First-principles data

| Compound | Space group | Case | Method | Remark | Result |
|---|---|---|---|---|---|
| monolayer ZrSSe stacked on monolayer PtSSe | - | - | r2SCAN+rVV10 with HSE06 band edges | - | conduction band offset of ZrSSe with respect to PtSSe -0.989 eV |
| PtNa₂ | Fm-3m | - | PBE0 | - | theoretical VBM–CBM gap 1.63 eV |
| LaSrAsSe | R3m | point defect F_Se | HSE06 | - | (0/1+) charge transition level above the VBM 1.35 eV; (0/1+) charge transition level below the CBM 0.02 eV |
| I4/mcm CuAl₂(110) grown on Fm-3m LiI(100) | - | - | r2SCAN+rVV10 | this method failed a lab check: work of separation | interfacial work of separation 0.40 J/m^2 |
| YAlCO | R-3m | (11-20) surface, 8.6 Å film | LDA | doubtful: it includes the strain energy of another functional's geometry | surface formation energy 2.06 J/m^2 |
| InAgMg₃ | Pm-3m | - | r²SCAN | - | theoretical VBM–CBM gap 0.00 eV |
| Cu₂Pd₉Sb | P4/mmm | - | r²SCAN | - | interband part of Im ε(ω) at a photon energy of 0.5 eV 170; interband part of Im ε(ω) at a photon energy of 0.75 eV 87; interband part of Im ε(ω) at a photon energy of 1 eV 52; interband part of Im ε(ω) at a photon energy of 1.25 eV 37; interband part of Im ε(ω) at a photon energy of 1.5 eV 30; interband part of Im ε(ω) at a photon energy of 2 eV 19 |
| ScTiCo2Si2 | Pmn21 | (012) surface | r²SCAN | - | surface formation energy 2.17 J/m^2 |
| GdB₆O₁₂H₃ | R3c | - | HSE06 | - | theoretical Eg^dir 7.95 eV |
| FrScF4 | Cmcm | - | r²SCAN | - | per-atom electron population of the occupied Sc(3d) states 1.0; centroid of the occupied Sc 3d PDOS (E_VBM = 0) -2.13 eV; per-atom electron population of the occupied F(2p) states 5.6; centroid of the occupied F 2p PDOS (E_VBM = 0) -1.28 eV |
| SiTe₃ | P4₁ | - | r2SCAN+rVV10 | - | crystallographic density Dx 5.17 g/cm^3; E_hull (compound itself excluded from the hull) -4 meV/atom; crystal binding energy relative to isolated atoms 3.15 eV per atom |
| Pd₂Se₃ | Cmcm | - | HSE06 | - | theoretical VBM–CBM gap 0.96 eV |
| B20 PtAl | P213 | +1.5% uniaxial strain along [110] | PBEsol | - | electronic density of states near the Fermi level (within about 0.2 eV) 0.204 states/eV per atom; energy relative to the unstrained structure 2.085 meV/atom; uniaxial stress σ (positive in tension) 3.022 GPa |
| Bi₂Ca₂O₇ | Imma | conduction electrons | HSE06 + spin-orbit coupling | - | S at carrier concentration 1e+18 cm⁻³ and T = 300 K -339 μV K⁻¹; S at carrier concentration 1e+19 cm⁻³ and T = 300 K -157 μV K⁻¹; S at carrier concentration 1e+20 cm⁻³ and T = 300 K -44 μV K⁻¹ |
| CuPrGe₂ | Cmcm | - | r²SCAN | 4f levels left out | theoretical VBM–CBM gap 0.00 eV |
| In₂MgSeS₃ | P1 | - | r²SCAN | - | electron band mass 0.25 m_e |
| a-ZrO₂ with a crystalline Hf₃Ta metal gate | - | - | r2SCAN with HSE06 band edges | a learned potential made the glass; doubtful | p-SBH 4.378 eV |
| ZrIrSi | Pnma | (001) surface, ending in Ir over Si | r²SCAN | - | surface formation energy 2.46 J/m^2 |
| Cd₂K₂Te₂Se | C2/m | - | r2SCAN+rVV10 | - | per-atom electron population of the occupied Te(5p) states 5.1; centroid of the occupied Te 5p PDOS (E_VBM = 0) -1.55 eV; per-atom electron population of the occupied Se(4p) states 5.3; centroid of the occupied Se 4p PDOS (E_VBM = 0) -1.13 eV |
| ordered In₀.₅Al₀.₅Se | C2/c | - | r2SCAN+rVV10 | - | elastic stiffness constant C44 11.2 GPa; elastic stiffness constant C55 21.1 GPa; elastic stiffness constant C66 13.4 GPa; elastic stiffness constant C15 -9.2 GPa; elastic stiffness constant C25 -6.0 GPa; elastic stiffness constant C35 -12.5 GPa |
| ordered Hf₀.₅Zr₀.₅Rh | Amm2 | - | r²SCAN | - | average Bader volume of Hf 13.8 Å³; average Bader volume of Zr 13.6 Å³; average Bader volume of Rh 21.8 Å³ |
| dolomite-type Mg₀.₅Cd₀.₅CO₃ | - | - | r²SCAN | - | electron DOS effective mass 1.4 m_e; effective density of states at the conduction band edge at 300 K 4e+19 cm⁻³; energy difference between the first and second conduction bands 1.20 eV; hole mass 3.7 m_e; mh* (DOS) 15 m_e; NV (300 K) 1.4e+21 cm⁻³ |
| Zn₂Pd₉Co | P4/mmm | - | r²SCAN | - | maximum ρλ over the transport axes 24.2 ×10⁻¹⁶ Ω m² |
| CrPt₂S₆ | C2/m | - | r2SCAN+rVV10 | - | maximum ρλ over the transport axes 77.4 ×10⁻¹⁶ Ω m²; spin polarization of the current 37 % |